Calculated properties

VWAsP(101) in Pmn2$_1$ by PET-MAD, on structures that it relaxed and DFT didn't (remark: on the As side of (101), O next to V and W, H to As) -> machine-learned force field (MLFF) energy of side-by-side H$_2$O dissociation products at MLFF-optimized geometries -0.99 eV